Computed values

Crystal & Space group & Functional & Result \\
\hline
Ti3Ru2Ir & I4/mmm & PBEsol & density of states within about 0.4 eV of the Fermi energy 0.904 states/eV per atom \\
tetragonal ZrRu2Zn intermetallic & P4/mmm, tetragonal & r²SCAN & σ_abs/V for a small spherical nanoparticle in water at λ = 400–700 nm 11 μm²/μm³; σ_abs/V for a small spherical nanoparticle in water at λ = 700–1350 nm 7.0 μm²/μm³ \\
monoclinic Sr3CaRu2O9 (strontium calcium ruthenium oxide) & P21/c, monoclinic & r²SCAN & Néel temperature T_N 157 K; T_ord (mean field) 301 K; Curie-Weiss temperature θ_CW -458 K; magnon bandwidth 50 meV; maximum magnon velocity 26 km/s \\
trigonal Cs3NaNp2O9 (cesium sodium neptunium oxide) & P-3m1, trigonal & r²SCAN & mean Bader charge on cesium atoms 0.86 e; mean Bader charge on sodium atoms 0.91 e; mean Bader charge on neptunium atoms 2.87 e; mean Bader charge on oxygen atoms -1.03 e \\